Formula, Space group, Theory, E_compound − E_competing phases [meV per atom], DOS at E_F [per eV per atom]
RhAsTe, Pmn21, r2SCAN+rVV10, 28, 0.08